DFT results

Formula & Symmetry & Case & Method & Remark & Result \\
\hline
BaMgAu4Ga2 & R-3m & - & DFT-r2SCAN & - & (ρλ)_max (worst transport axis) 40.7 ×10⁻¹⁶ Ω m² \\
tetragonal TiAlN$_{2}$(001) [rock salt (100)]/tetragonal ThOTe(001) stack & - & - & r²SCAN+rVV10 with HSE06 band edges & this method failed a lab check: a barrier's change between two metals on one substrate & n-type SBH -0.43 eV; p-type SBH 0.97 eV \\
YRhTe & F-43m, cubic & - & HSE06+SOC & - & Seebeck coefficient at zero doping and 600 K with 1/τ(E) ∝ DOS(E) 87 μV K⁻¹; Seebeck coefficient at zero doping and 900 K with 1/τ(E) ∝ DOS(E) 168 μV K⁻¹ \\
lanthanum diphosphide (LaP$_{2}$) & P2$_{1}$/c, monoclinic & - & DFT-HSE06 & - & calculated direct band gap 1.39 eV; calculated fundamental gap including spin–orbit effects 0.26 eV \\
NbRhB$_{3}$ & Cmcm, orthorhombic & - & DFT-r2SCAN & - & shear modulus G 178 GPa; E 447 GPa; Poisson's ratio 0.25; crystallographic density D$_{x}$ 8.05 g/cm3; B 304 GPa; universal anisotropy factor A$_{U}$ 0.04 \\
SrLaAlO4 & I4mm & - & DFT-r2SCAN & - & frequency of the most intense IR-active phonon 442 cm-1; maximum IR mode intensity 1676 km/mol; sum of IR intensities 5807 km/mol; maximum polar LO phonon wavenumber 714 cm-1 \\
Ca$_{3}$Ni$_{3}$PdO$_{8}$ & R-3m, rhombohedral & - & r²SCAN+U & - & per-axis rms displacement of Ca atoms from equilibrium at 298 K 0.073 Å; per-axis rms displacement of Ni atoms from equilibrium at 298 K 0.067 Å; per-axis rms displacement of Pd atoms from equilibrium at 298 K 0.053 Å; per-axis rms displacement of O atoms from equilibrium at 298 K 0.071 Å \\
Ba3Fe2RuO9 & P-3m1 & - & r²SCAN+U & - & NN Ru–O separation 1.93 Å; NN Fe–O separation 1.94 Å; NN Ba–O separation 2.84 Å \\
SrP$_{2}$ & P2$_{1}$/c, monoclinic & - & DFT-r2SCAN & - & second-order elastic constant C$_{46}$ -2.2 GPa \\
Li$_{2}$TeBr$_{6}$ & P-31m, trigonal & - & r²SCAN+rVV10 & - & cell volume per atom 27 Å^3/atom \\
AcBi$_{3}$S$_{6}$ & P2$_{1}$/m, monoclinic & S-on-Bi antisite (S$_\text{Bi}$), 2e site (0.34, 0.25, 0.9) & DFT-HSE06 & - & ε(+1/−1) − E$_{v}$ 1.08 eV; E$_{c}$ − ε(+1/−1) 0.96 eV \\
Ba$_{3}$Zn$_{2}$Bi$_{4}$ & C2/m, monoclinic & - & r²SCAN+rVV10 & - & bare Drude plasma energy 1.64 eV; lowest principal unscreened plasma frequency 0.54 eV; lowest plasmon energy 10.64 eV; solar absorptivity of the opaque material 60 %; visible transmittance T$_{vis}$ at a film thickness of 10 nm 26 %; energy width ΔE of the hyperbolic window 0.22 eV \\